HSE06 run on C8CePa4Y3 [R-3m] finished: calculated band gap = 0.00 eV
r2SCAN run on BaSrMg2 [Cm] finished: states at the Fermi level = 0.79 per eV per atom
r2SCAN run on CdO4Rh2 [Fd-3m], (100) surface plane, terminated by a half-occupied layer of Cd, with 2 O beneath, from the bulk band edges finished: surface electron affinity = 3.36 eV
r2SCAN run on Be2Dy2GeO7 [P-421m] (remark: 4f levels left out) finished: energy above hull = 0.0 meV/atom, density = 6.73 g/cm³
r2SCAN run on K3O8V [I-42m] finished: nearest neighbours (O–O) = 1.45 Å, nearest neighbours (V–O) = 1.89 Å, nearest neighbours (K–O) = 2.66 Å
r²SCAN+U run on FeIn2PuO8 [Cmmm] finished: sizes of spin moments (with spin-orbit coupling, Fe) = 3.89 μB, sizes of spin moments (with spin-orbit coupling, Pu) = 1.19 μB
r²SCAN+U+rVV10 run on Br2Cl4Cs2Mn [I4/mmm] finished: quadrupole coupling size (Mn) = 6.87 MHz, highest NQR line (Mn) = 2.06 MHz, field gradient Vzz (Br) = 44.4 ×10²¹ V/m², field gradient's asymmetry (Br) = 0.00, quadrupole coupling size (Br) = 331 MHz, highest NQR line (Br) = 166 MHz
r2SCAN run on Co3CrZr2 [R-3m] finished: permittivity at 633 nm (ε1) = -2.1, permittivity at 633 nm (ε2) = 31